Computed values

Calculations on YbZn3O4 (Cmmm) with r2SCAN meta-GGA yield an enthalpy of formation of -1.89 eV per atom.

With r2SCAN+rVV10, we obtain for CuNiIn3 (P3m1) an enthalpy of formation of -0.13 eV per atom.

Calculations on YAlS3 (Ama2) with r2SCAN+rVV10 yield an enthalpy of formation of -1.79 eV per atom.

Calculations on V3FeRh4 (Pmc21) with r2SCAN meta-GGA yield an enthalpy of formation of -0.39 eV per atom.

Calculations on ordered WTe1.75S0.25 (Pm) with HSE06+D3(BJ) yield an enthalpy of formation of -0.18 eV per atom.

Calculations on pyrite-type NiS2 (Pa-3) with r2SCAN meta-GGA yield an enthalpy of formation of -0.43 eV per atom. Measurements on it find a formation enthalpy of -131.4 kJ/mol (298 K).

With RPA@r2SCAN, we obtain for Ti3C2 (P-3m1) an enthalpy of formation of -0.77 eV per atom.

Calculations on PbO (P4/nmm) with revPBE+D3 yield an enthalpy of formation of -1.05 eV per atom. In experiments on PbO (P4/nmm), the formation enthalpy is -219.8 kJ/mol (litharge (red), 298.15 K).

With MS-B86bl, we obtain for NbW5Mo2 (P42/mmc) (remark: doubtful: it includes the strain energy of another functional's geometry) an enthalpy of formation of -0.04 eV per atom.

With r2SCAN meta-GGA, we obtain for a random alloy of Ti2Al0.5Sn0.5C (P63/mmc) an enthalpy of formation of -0.82 eV per atom.

With vdW-DF2, we obtain for Ca2HfTiO6 (I4/m) an enthalpy of formation of -3.63 eV per atom.

With BEEF-vdW, we obtain for Ag3TaS3Te (R3m) an enthalpy of formation of -0.45 eV per atom.

With GGA-PBEsol, we obtain for ScNi4Cu (F-43m) an enthalpy of formation of -0.31 eV per atom.

Calculations on FeAlGe (I4mm) with r2SCAN meta-GGA yield an enthalpy of formation of -0.04 eV per atom.

Calculations on ZrVRu2 (P4/mmm) with GGA-PBEsol yield an enthalpy of formation of -0.32 eV per atom.

Calculations on Re4Fe2PtPd3 (P4mm) with HSE06 hybrid DFT (remark: doubtful: it includes the strain energy of another functional's geometry) yield an enthalpy of formation of 0.33 eV per atom.